First-principles data

r2SCAN gives Sr₂Au₆Sn (No. 225) an E_form of -0.57 eV atom⁻¹.